Simulation summary

1. Nd4V5Si4O22 (space group P-1): r2SCAN+U D_calc 5.28 g/cc, decomposition energy (negative if stable) -3 meV/atom
2. YNi2Sn2 (space group I4/mmm): r²SCAN shortest Ni–Sn bond length 2.48 angstrom, shortest Y–Sn bond length 3.37 angstrom
3. SnSi4C3Ge2 (space group Imm2), +0.5% biaxial strain in the (100) plane: rev-vdW-DF2 atomic volume 16 Å³ per atom
4. W4Nb3Mo (space group Cm), +1.5% biaxial strain in the (001) plane: r2SCAN+D3(BJ) atomic volume 17 Å³ per atom
5. chalcopyrite ZnSiSb2, hole-type charge carriers: HSE06 + spin-orbit coupling thermopower at 600 K for a doping level of 1e+18 cm⁻³ 488 μV K⁻¹, thermopower at 600 K for a doping level of 1e+19 cm⁻³ 296 μV K⁻¹, thermopower at 600 K for a doping level of 1e+20 cm⁻³ 134 μV K⁻¹
6. HfZrO4 (space group Pc), Al on Hf's site, an ordered alloy: HSE06 (remark: the host may rearrange around Al_Hf(+1)) (+/0) level relative to the valence band maximum 0.50 eV, (+/0) level's depth below the conduction band minimum 5.08 eV
7. Ti3TaN4 (space group Pm-3m): r²SCAN shear modulus 195 GPa, tensile modulus 484 GPa, Poisson coefficient 0.24, D_calc 8.06 g/cc, bulk modulus 313 GPa, universal anisotropic index 0.37
8. CaNb2O4 (space group Pbcm): r2SCAN + spin-orbit coupling thermoelectric power of the undoped crystal at 900 K 273 μV K⁻¹
9. C17H15CuNO4 (space group P-1): r2SCAN+rVV10 Bader partial charge averaged over N sites -1.32 e, Bader partial charge averaged over H sites 0.06 e, Bader partial charge averaged over Cu sites 1.19 e, Bader partial charge averaged over C sites 0.24 e, Bader partial charge averaged over O sites -1.22 e
10. KNa2GdBr6 (space group R3): r²SCAN D_calc 3.58 g/cc, decomposition energy (negative if stable) 15 meV/atom, cohesive energy (E_coh) 3.47 eV/atom
11. Al2SnO5 (space group Cmcm), n-type carriers: r2SCAN + spin-orbit coupling thermopower at 600 K for a doping level of 1e+18 cm⁻³ -469 μV K⁻¹, thermopower at 600 K for a doping level of 1e+19 cm⁻³ -275 μV K⁻¹, thermopower at 600 K for a doping level of 1e+20 cm⁻³ -108 μV K⁻¹
12. Ag2ZnPbSe4 (space group I-4): LDA frequency of the lowest Γ-point optical mode (negative values denote imaginary frequencies) 28.17 1/cm
13. Sr4Bi2O (space group I4/mmm): HSE06 + spin-orbit coupling intrinsic Saa(600 K) -83 μV K⁻¹, intrinsic Saa(900 K) -50 μV K⁻¹, thermoelectric power of the undoped crystal parallel to the c axis at 900 K 86 μV K⁻¹
14. SmLuS3 (space group Cmcm): r2SCAN shifted to the HSE06 gap (remark: 4f levels left out) theoretical absorption onset relative to the band gap 1.08 eV, direct optical absorption onset E_onset at 10 μm⁻¹ 3.21 eV, coefficient of direct absorption for 589 nm light 0.046 per μm, theoretical maximum power conversion efficiency of a 0.5 μm thick solar cell from direct absorption 6.9 %
15. LaFeNi2 (space group P63/mmc): r²SCAN reflectance trough wavelength 690 nm, reflectivity at the dip 51 %
16. CuAu-I ordered InGaAs2 (space group P-4m2), vacancy–tin complex (V_In–Sn_In), an ordered alloy: HSE06 (remark: Sn_In–v_In can rearrange into a lower defect) defect magnetic moment μ in the q = 0 state 2 μB, defect magnetic moment μ in the q = -1 state 1 μB, defect magnetic moment μ in the q = -2 state 0 μB